DFT results

According to DFT (r2SCAN), Ag3BiS4 (silver bismuth sulfide) (space group I-42m, No. 121) has a volume of the conventional unit cell of 399.0 Å³ and a number of formula units Z of 2.
At the DFT-PBEsol level, Ba2SrPbO (barium strontium lead oxide) (space group P4/mmm, No. 123) shows a unit cell volume of 153.3 Å³ and a number of atoms in the cell of 5.
According to LAK, HfTa2MoC4 (hafnium tantalum molybdenum carbide) (space group R3m, No. 160) has a cell volume V (hexagonal axes, 24 atoms) of 274.4 Å³.
At the DFT (r2SCAN) level, Ta2W3Nb2 (space group R-3m) shows a unit-cell volume (hexagonal axes) of 355.3 Å³ and a number of formula units Z of 3.
At the r2SCAN+rVV10 level, LiN3 (space group C2/m) shows a unit cell volume of 83.28 Å³ and a number of atoms in the cell of 8.
According to r2SCAN+rVV10, Mo1 Se1 Te1 (space group Pnma, No. 62) has a unit cell volume of 286.6 Å³ and a number of formula units Z of 4.
According to DFT (r2SCAN), ZrNbB4 (zirconium niobium boride) (space group P6/mmm, No. 191) has a unit cell volume of 58.32 Å³, a number of formula units Z of 1 and a volume per atom of 9.720 Å³.
At the DFT-PBE level, Ba1 O6 Re1 Sn1 Sr1 (space group P3m1, No. 156) shows a unit cell volume of 210.2 Å³ and a number of formula units Z of 1.
At the hybrid DFT (HSE06) level, Cs2 O8 Se2 Sr1 (space group R-3m, No. 166) shows a volume of the unit cell (hexagonal axes) of 714.0 Å³ and a number of formula units Z of 3.
At the DFT-PBEsol level, Gd2Au2GaP (gadolinium gold gallium phosphide) (space group P-6m2, No. 187) shows a unit cell volume of 123.1 Å³ and a number of formula units Z of 1.
At the PET-MAD-S 1.6 (machine-learned potential) level, NbZn2In intermetallic (space group P4/mmm, No. 123) shows a volume of the conventional unit cell of 66.89 Å³, a number of atoms in the cell of 4 and a volume per atom of 16.72 Å³.
At the r2SCAN+rVV10 level, CsCrSnSe4 (cesium chromium tin selenide) (space group Pm, No. 6) shows a cell volume V of 212.6 Å³ and a number of atoms in the cell of 7.
At the DFT (r2SCAN) level, FrCsAgScCl6 (space group F-43m) shows a unit cell volume (Z = 4) of 1158 Å³.
According to PBEsol+D3(BJ)+U, SrZnO2 (strontium zinc oxide) (space group R-3m, No. 166) has a cell volume V (hexagonal axes, 12 atoms) of 212.1 Å³ and a volume per atom of 17.68 Å³.
According to DFT (LDA), BaCuP (barium copper phosphide) (space group P6_3/mmc, No. 194) has a unit cell volume of 132.5 Å³ and a number of formula units Z of 2.
According to DFT-PBE, Sc2BN3 (space group P-3m1) has a unit cell volume (6 atoms) of 56.73 Å³ and a volume per atom of 9.456 Å³.